Calculated properties

YIr$_2$GeP (I4mm, #107) was studied in r2SCAN, where its ρλ figure of merit for c-axis transport equals 12.37 10⁻¹⁶ Ω m².
TiIr$_2$Al (I4/mmm, #139) was studied in PBEsol (remark: without LO-TO splitting), where its highest phonon wavenumber at q = 0 (without LO–TO splitting) equals 342 cm^-1.
Within r2SCAN, MgWFe$_4$ (F$\bar{4}$3m, #216) is found to have a d ln M/d ln V of 1.43 and a bulk modulus (K) of 154 GPa.
TiCoIn (Cmcm, #63) was studied in r2SCAN, where its formation energy from the elements equals -0.2 eV per atom.
LiGaTeS (I2$_1$2$_1$2$_1$, #24) was studied in strained cells' stresses (r2SCAN+rVV10), where its longitudinal (P-wave) modulus fed into AMSET equals 65 GPa.
Within r2SCAN, ScHfNiCu (F$\bar{4}$3m, #216) is found to have a Fermi-level DOS projected onto Sc 3d orbitals (per eV per Sc atom) of 0.51, a Fermi-level DOS projected onto Hf 5d orbitals (per eV per Hf atom) of 0.86, a Fermi-level DOS projected onto Ni 3d orbitals (per eV per Ni atom) of 0.42 and a Fermi-level DOS projected onto Cu 3d orbitals (per eV per Cu atom) of 0.11.
Within r2SCAN, SrMgPdSi$_2$ (I$\bar{4}$m2, #119) is found to have a compression modulus of 80 GPa.
Within r2SCAN + spin-orbit coupling, molybdenum ditelluride (P$\bar{6}$m2, #187) is found to have a valence-band spin splitting of 60 meV and a SOC-induced conduction-band spin splitting of 12 meV.
Within r2SCAN, Li$_3$Sc$_3$HfS$_8$ (R$\bar{3}$m, #166) is found to have an average electron effective mass of 0.73 m0.
Within r2SCAN+U, iron chlorine boracite (R3c, #161) is found to have a ⟨V$_{Bader}$⟩(Fe) of 11.2 Å3, a ⟨V$_{Bader}$⟩(B) of 1.2 Å3, a ⟨V$_{Bader}$⟩(O) of 12.1 Å3 and a ⟨V$_{Bader}$⟩(Cl) of 27.6 Å3.
BaMg$_{16}$Zn$_{15}$Te$_{32}$ (I$\bar{4}$2m, #121) was studied in r2SCAN, where its formation energy from the elements equals -0.8 eV per atom.
LiCaGe$_2$ (Pnma, #62) was studied in r2SCAN, where its reflectance at 450 nm equals 42 %, its reflectance at 550 nm equals 37 %, its reflectance at 633 nm equals 33 % and its reflectance at 650 nm equals 33 %.
the interface of Si with Si$_{0.875}$Ge$_{0.125}$, coherently strained to (110)-oriented Si was studied in HSE06 + spin-orbit coupling, where its CBM of Si$_{0.875}$Ge$_{0.125}$ relative to Si equals 0.033 eV, its VBM of Si relative to Si$_{0.875}$Ge$_{0.125}$ equals -0.139 eV, its calculated band gap E$_g$ of Si equals 1.123 eV and its calculated band gap E$_g$ of Si$_{0.875}$Ge$_{0.125}$ equals 1.016 eV.
WPt$_3$Cu$_2$ (P4/mmm, #123) was studied in LDA, where its near-Fermi-level density of states (DOS, window half-width ≈ 0.2 eV) equals 0.555 states/eV per atom.
Within r2SCAN, Pd$_{12}$AuSn$_3$ (P4/mmm, #123) is found to have a Drude plasma frequency of 3.03 eV, a √⟨v_F²⟩ of 2.60 ×10⁵ m/s, a bulk resistivity × electron mean free path of 16.2 ×10⁻¹⁶ Ω m², a lowest free-carrier plasma energy of 2.79 eV, a highest plasma frequency ω$_p$ in any direction of 3.14 eV and a product of bulk resistivity and mean free path (ρ$_{0λ}$) along the optimal axis of 15.8 ×10⁻¹⁶ Ω m².
MgTiIn$_2$ (P4/mmm, #123) was studied in r2SCAN, where its ε″ (interband, 0.5 eV) equals 60, its ε″ (interband, 0.75 eV) equals 39, its ε″ (interband, 1 eV) equals 31, its ε″ (interband, 1.25 eV) equals 28, its ε″ (interband, 1.5 eV) equals 29 and its ε″ (interband, 2 eV) equals 32.